DFT results

| crystal | space group | system | theory | result |
|---|---|---|---|---|
| KV2Br8 | C2/m | - | r2SCAN+U+rVV10 | volume magnetization μ0M 0.091 T; spin polarization at EF 100 % |
| C10H10N4O2 | C2/c | - | r2SCAN+rVV10 | principal component of the electric field gradient at the oxygen site -16.5 ×10²¹ V/m²; electric field gradient asymmetry η at the oxygen nucleus 0.15; O quadrupolar coupling constant CQ (absolute value) 10.2 MHz; position of the highest-frequency peak in the oxygen NQR spectrum 3.05 MHz |
| Sr7CdTi12O32 | Cm | - | HSE06 hybrid DFT | calculated band gap in the presence of spin-orbit coupling 4.44 eV; D_calc 4.42 g/cm³; E_compound − E_competing phases 29 meV per atom |
| cinnabar-type mercury selenide | P3221 | Se-site Si, dopant: Si, 8.33% | HISS | calculated E_LUMO − E_HOMO 0.615 eV |